Simulation summary

At the r²SCAN+U level, NaTiCl<sub>5</sub> (space group P1, #1) shows a unit cell volume (14 atoms) of 431.9 Å³ and a volume per atom of 30.85 Å³.
According to DFT-r2SCAN, Pb<sub>2</sub>MgSn<sub>2</sub>S<sub>5</sub> (space group R-3m, #166) has a cell volume (hexagonal axes, Z = 3) of 722.3 Å³.
At the DFT-r2SCAN level, Mn<sub>2</sub>CoSi (space group I4/mmm, #139) shows a conventional cell volume of 182.9 Å³, a number of atoms in the cell of 16 and a volume per atom of 11.43 Å³.
According to DFT-r2SCAN, BaCaHf<sub>2</sub>O<sub>6</sub> (space group I-42m, #121) has a unit cell volume of 272.5 Å³ and a number of atoms in the cell of 20.
At the DFT-PBEsol level, Mn<sub>3</sub>Ni<sub>2</sub>Cu (space group P3m1, #156) shows a unit cell volume of 62.96 Å³, a number of atoms in the cell of 6 and a volume per atom of 10.49 Å³.
According to DFT (LDA), B<sub>4</sub>As<sub>3</sub>P (space group P-43m, #215) has a volume of the conventional unit cell (8 atoms) of 102.1 Å³.
According to PET-OMat-S (machine-learned potential), Sr<sub>2</sub>ZrTiO<sub>6</sub> (space group Amm2, #38) has a unit cell volume of 273.3 Å³ and a number of atoms in the cell of 20.
According to DFT-PBEsol, In<sub>3</sub>NAs<sub>2</sub> (space group I-4m2, #119) has a unit cell volume (Z = 2) of 279.3 Å³.
According to DFT-r2SCAN, AgI (space group P63/mmc) has a unit cell volume of 116.2 Å³ and a number of atoms in the cell of 4.
At the DFT-r2SCAN level, Cd3SiAs2S2 (space group P-4m2) shows a unit cell volume of 197.6 Å³, a number of formula units Z of 1 and a volume per atom of 24.70 Å³.
At the DFT-PBEsol level, TaMnC (space group I-4m2, #119) (remark: not the ground state) shows a volume of the unit cell (Z = 4) of 143.2 Å³.
At the MACE-MPA-0 (machine-learned potential) level, Ru<sub>2</sub>PtNi (space group C2/m, #12) shows a volume of the unit cell (8 atoms) of 109.4 Å³.
According to DFT (LDA), Sr<sub>3</sub>As<sub>2</sub> (space group P-3m1, #164) has a unit cell volume (5 atoms) of 151.6 Å³.
At the GFN1-xTB (tight binding) level, GaAl<sub>2</sub>As<sub>3</sub> (space group Imm2, #44) shows a volume of the conventional unit cell (12 atoms) of 269.3 Å³ and a volume per atom of 22.44 Å³.
According to PBE+D3(BJ), alpha-TiNBr has a volume of the conventional unit cell (6 atoms) of 108.4 Å³.
At the DFT-r2SCAN level, VMnGa<sub>8</sub> (space group Pm-3m, #221) shows a unit cell volume of 179.6 Å³ and a number of atoms in the cell of 10.
According to revPBE, Al has a unit cell volume (4 atoms) of 66.90 Å³.
At the DFT (LDA) level, Y<sub>2</sub>Sc<sub>5</sub>InN<sub>8</sub> (space group C222, #21) shows a unit cell volume (32 atoms) of 380.1 Å³.
At the DFT-r2SCAN level, Ni4Cu2Zn (space group C2/m) shows a unit cell volume (Z = 2) of 154.3 Å³ and a volume per atom of 11.02 Å³.
According to r²SCAN+D4, BiI3-type AsI<sub>3</sub> has a conventional cell volume (hexagonal axes, Z = 6) of 951.8 Å³.
According to PET-MAD-S 1.6+D3(BJ) (machine-learned potential), K3YCl6 (space group R-3) has a volume of the unit cell (hexagonal axes) of 957.7 Å³, a number of formula units Z of 3 and a volume per atom of 31.92 Å³.
At the SevenNet-l3i5 (machine-learned potential) level, In3Ga2PAs4 (space group Cm) shows a cell volume (20 atoms) of 531.4 Å³.
At the DFT-HSE06 level, Ca<sub>6</sub>La<sub>3</sub>AlGa<sub>2</sub>N<sub>3</sub> (space group C2/m, #12) shows a cell volume (30 atoms) of 729.5 Å³.
At the vdW-DF3-opt2 level, HgTc<sub>2</sub>O<sub>8</sub> (space group P-3, #147) shows a conventional cell volume (11 atoms) of 192.6 Å³.